{"compound": "orthorhombic Y4O4S3", "space_group": "Amm2", "method": "r2SCAN", "frequency of the highest polar LO mode [1/cm]": 572}
{"compound": "cubic Fe15Si", "space_group": "Pm-3m", "method": "r2SCAN", "wavelength of the dip in reflectivity [nm]": 410, "reflectivity at the dip wavelength [%]": 48}
{"compound": "HfRu (110) (Pm-3m) covered by Zr3Ge (110) (P42/n)", "method": "r²SCAN+rVV10", "work of separation W_sep [J m-2]": 3.84, "shortest interatomic distance across the interface [Å]": 2.52, "work function of Zr3Ge minus that of HfRu [eV]": -0.70}
{"compound": "monoclinic GdIBr2", "space_group": "C2/m", "method": "rev-vdW-DF2", "calculated VBM–CBM gap [eV]": 1.7}
{"compound": "tetragonal Hf2NbSn", "space_group": "P4/mmm", "method": "r2SCAN", "average net Bader charge per Hf atom [e]": 0.82, "average net Bader charge per Nb atom [e]": -0.42, "average net Bader charge per Sn atom [e]": -1.22}
{"compound": "rhombohedral Th2PbC", "space_group": "R-3m", "method": "r2SCAN", "crystallographic density Dx [g/cm3]": 11.09, "ΔE vs. competing phases [meV per atom]": 8, "atomisation energy per atom [eV atom⁻¹]": 6.08, "Fermi-level density of states [per eV per atom]": 0.50}
{"compound": "trigonal TaSn2SSe5", "space_group": "P3m1", "system": "(0001)-plane biaxial strain: -1.5%", "method": "TASK", "average DOS within approximately ±0.2 eV of the Fermi level [states/eV per atom]": 0.238}
{"compound": "MnFeCo2Ge2", "space_group": "Pmc21", "system": "1 + 1 superlattice", "method": "r2SCAN", "remark": "doubtful: two programs disagree under PBEsol", "extinction coefficient at 589 nm": 3.367}
{"compound": "orthorhombic MgCdZnHgS4", "space_group": "Pmm2", "method": "HSE06", "calculated VBM–CBM gap [eV]": 2.2}
{"compound": "rhombohedral Y2CTe", "space_group": "R-3m", "method": "r2SCAN", "wavelength of the dip in reflectivity [nm]": 440, "reflectivity at the dip wavelength [%]": 23}
{"compound": "NdSe2", "space_group": "P21/c", "system": "at 600 K", "method": "r²SCAN+rVV10", "cubic anharmonic force as a percentage of the harmonic force at classical thermal displacements": 22, "four-phonon percentage of the total scattering rate of heat-carrying phonons": 10, "off-diagonal contribution to lattice thermal conductivity in percent": 17}
{"compound": "tetragonal NiCo3Al4", "space_group": "P4/mmm", "method": "PBEsol", "average DOS within approximately ±0.2 eV of the Fermi level [states/eV per atom]": 0.565, "G_Hill [GPa]": 90.19, "E_Hill [GPa]": 233.2, "single-crystal elastic constant C11 [GPa]": 288.1, "single-crystal elastic constant C12 [GPa]": 117.2, "single-crystal elastic constant C13 [GPa]": 167.1}